## NiAs-type BaO (space group P63/mmc)
LDA results
conventional cell volume: 77.01 Å³
number of formula units Z: 2

## Li2TaSbO6 (space group P-1)
r²SCAN results
conventional cell volume (20 atoms): 232.6 Å³